Computed values

Task: estimate the AMSET (on r2SCAN's bands) result for LiSrLaF$_6$ in P3, No. 143.
Answer: electron mobility in the photodiode 0.1 cm²/Vs and μ$_p$ in the photodiode 0.9 cm²/Vs

Task: estimate the AMSET (on r2SCAN's bands) result for K$_2$MgH$_4$ in I4/mmm, No. 139 (wavelength: 248, thickness: 2000, diameter: 50, bias: 3, gap: HSE06, bands: semilocal).
Answer: electron mobility in the photodiode 264.1 cm²/Vs and μ$_p$ in the photodiode 37.0 cm²/Vs